the iron cobalt iridium boride FeCo₈Ir₃B₄ [Pm] was studied in DFT (r2SCAN), where its total magnetic moment per atom equals 1.0 μB per atom.

Within r2SCAN+rVV10, KLuS2 [P63/mmc] is found to have a basal-plane hole effective mass of 0.61 m₀ and a hole mass parallel to the c-axis of 38 m₀.

the vanadium oxide V₆O₁₃ [Fmmm] was studied in r2SCAN+U, where its 3d orbital population per V atom (occupied states) equals 2.9, its EF-referenced center of mass of the occupied V 3d partial DOS equals -4.49 eV, its 2p orbital population per O atom (occupied states) equals 4.8 and its EF-referenced center of mass of the occupied O 2p partial DOS equals -4.43 eV.

Within DFT (r2SCAN), the (111) surface plane of yttrium scandium chromium sulfide Y₂ScCrS₆ [P2₁/c] (top layer S, then 3 S) is found to have an energy of occupied surface states above the valence band maximum of 0.11 eV and a direction-averaged surface stress (tensile positive) of 0.8 N/m.